We ran DFT (PBEsol) on Hf4TeS (Amm2) and found that its unit cell volume is 248.6 Å³ and its number of atoms in the cell is 12. When PuRhPdAu (Pmmm) is calculated with r2SCAN meta-GGA, the volume of the unit cell (Z = 1) is 71.40 Å³ and the volume per atom is 17.85 Å³. When Zr4C3 (C2/m) is calculated with r2SCAN meta-GGA, the conventional cell volume (14 atoms) is 208.6 Å³. We ran r2SCAN+U on K4HgPu3O12 (P-1) and found that its volume of the unit cell is 310.2 Å³ and its number of atoms in the cell is 20. When Sb4SeTe5 (C2/m) is calculated with PET-OMat-S (machine-learned potential), the unit cell volume is 687.7 Å³, the number of formula units Z is 2 and the volume per atom is 34.38 Å³. When Y2SnSi2 (P4/mbm) is calculated with r2SCAN meta-GGA, the volume of the unit cell is 222.9 Å³ and the number of atoms in the cell is 10. When Ba3MgTe2O9 (P-3m1) is calculated with r2SCAN meta-GGA, the cell volume V (Z = 1) is 215.2 Å³. We ran DFT (PBEsol) on Sc4Nb4SnGe3 (I4mm) and found that its cell volume V is 458.6 Å³ and its number of formula units Z is 2.